First-principles data

crystal  space group  functional  result
RbNpSe2  R-3m  r²SCAN+rVV10 shifted to the HSE06 gap  refractive index perpendicular to the c axis at 589 nm 2.97; RI at 589 nm (along c) 2.31
V$_2$Cl$_3$F  C2/m, #12  r²SCAN+U+rVV10 shifted to the HSE06 gap  RI at 589 nm (almost normal to the bc plane) 1.76; refractive index n along [010] at λ = 589 nm 1.80; refractive index (589 nm, 3° from c) 1.81
Tl2UCl6  P21/c  r²SCAN+U shifted to the HSE06 gap  589 nm refractive index along an indicatrix axis inclined at 26° to a 1.84; refractive index (589 nm, 60° from c) 1.85; refractive index n along [010] at λ = 589 nm 1.86
Gd4Zr3O12  P1  r²SCAN shifted to the HSE06 gap  refractive index (589 nm, 58° from c) 2.03; 589 nm refractive index along an indicatrix axis inclined at 29° to a 2.07; refractive index (589 nm, 33° from c) 2.08
LiTl(SeO$_4$)$_2$  C2/m, #12  r²SCAN shifted to the HSE06 gap  refractive index n along [010] at λ = 589 nm 1.89; 589 nm refractive index along an indicatrix axis inclined at 36° to a 1.89; refractive index (589 nm, 37° from c) 1.93
beryllium phosphate  C2/c, #15  r²SCAN shifted to the HSE06 gap  RI at 589 nm (almost normal to the bc plane) 1.60; refractive index n along [010] at λ = 589 nm 1.61; refractive index (589 nm, 6° from c) 1.62
LaCeO$_2$Br$_2$  P4mm, #99  r²SCAN+rVV10 shifted to the HSE06 gap  refractive index perpendicular to the c axis at 589 nm 1.99; RI at 589 nm (along c) 1.95
BiP5O14  Pnma  r²SCAN shifted to the HSE06 gap  n (E ∥ a, λ = 589 nm) 1.68; refractive index n along [010] at λ = 589 nm 1.68; RI at 589 nm (along c) 1.69
Ca2AlGeAs  P21/m  r²SCAN shifted to the HSE06 gap  refractive index n along [010] at λ = 589 nm 3.78; 589 nm refractive index along an indicatrix axis inclined at 41° to a 4.13; refractive index (589 nm, 44° from c) 4.40
LiCaN  Pnma, #62  r²SCAN shifted to the HSE06 gap  n (E ∥ a, λ = 589 nm) 2.49; refractive index n along [010] at λ = 589 nm 2.39; RI at 589 nm (along c) 2.42
TlCrGe$_2$Br$_8$  P$\bar{3}$, #147  r²SCAN+U+rVV10 shifted to the HSE06 gap  refractive index perpendicular to the c axis at 589 nm 2.39; RI at 589 nm (along c) 2.37
RbBaAs$_3$  C2/m, #12  r²SCAN+rVV10 shifted to the HSE06 gap  589 nm refractive index along an indicatrix axis inclined at 3° to a 2.62; refractive index n along [010] at λ = 589 nm 3.14; RI at 589 nm (close to the ab-plane normal) 3.16
AuInCl$_4$  I$\bar{4}$, #82  r²SCAN+rVV10 shifted to the HSE06 gap  refractive index perpendicular to the c axis at 589 nm 1.95; RI at 589 nm (along c) 1.94
Li$_3$Ti$_2$V$_2$O$_8$  C2/m, #12  r²SCAN+U shifted to the HSE06 gap  refractive index (589 nm, 55° from c) 2.68; refractive index n along [010] at λ = 589 nm 2.47; 589 nm refractive index along an indicatrix axis inclined at 19° to a 2.66
PbZn$_2$(BO$_3$)$_2$  Pccn, #56  r²SCAN shifted to the HSE06 gap  n (E ∥ a, λ = 589 nm) 1.81; refractive index n along [010] at λ = 589 nm 1.76; RI at 589 nm (along c) 1.80
Ra$_3$CoNb$_2$O$_9$  P$\bar{3}$m1, #164  r²SCAN+U shifted to the HSE06 gap  refractive index perpendicular to the c axis at 589 nm 2.26; RI at 589 nm (along c) 2.23